Calculations on 2H-WS2 in P63/mmc with r2SCAN+rVV10 yield a thermal pressure at 300 K (a) of 1.8 MPa/K, a thermal pressure at 300 K (b) of 1.8 MPa/K and a thermal pressure at 300 K (c) of 0.56 MPa/K.